First-principles data

With r2SCAN+rVV10, we obtain for As3 Ba1 Sr1 [Cmmm, No. 65] a 450 nm reflectance of 35 %, a 550 nm reflectance of 24 %, a 633 nm reflectance of 23 % and a 650 nm reflectance of 24 %.
With r2SCAN+rVV10, we obtain for ordered CdSn0.5Si0.5As2 [I-42m, No. 121] a 450 nm reflectance of 37 %, a 550 nm reflectance of 34 %, a 633 nm reflectance of 33 % and a 650 nm reflectance of 33 %.
Calculations on Ge2 Ni9 V1 [P4/mmm, No. 123] with r²SCAN yield a 450 nm reflectance of 62 %, a 550 nm reflectance of 68 %, a 633 nm reflectance of 67 % and a 650 nm reflectance of 68 %.
With r²SCAN, we obtain for Ag4 Au4 Pd3 [Immm, No. 71] a 450 nm reflectance of 50 %, a 550 nm reflectance of 58 %, a 633 nm reflectance of 63 % and a 650 nm reflectance of 64 %.
With r²SCAN, we obtain for Pt2CoGa [I4/mmm] a 450 nm reflectance of 53 %, a 550 nm reflectance of 55 %, a 633 nm reflectance of 53 % and a 650 nm reflectance of 54 %.
Calculations on Hf2 P4 Sc1 Y1 [P2/m, No. 10] with r²SCAN yield a 450 nm reflectance of 39 %, a 550 nm reflectance of 33 %, a 633 nm reflectance of 30 % and a 650 nm reflectance of 30 %.
With r²SCAN, we obtain for Al5 Ir1 Sr1 [P4/mmm, No. 123] a 450 nm reflectance of 53 %, a 550 nm reflectance of 57 %, a 633 nm reflectance of 58 % and a 650 nm reflectance of 57 %.
With r²SCAN, we obtain for Ag2 As1 Ba1 Ge1 [I4mm, No. 107] a 450 nm reflectance of 41 %, a 550 nm reflectance of 40 %, a 633 nm reflectance of 40 % and a 650 nm reflectance of 40 %.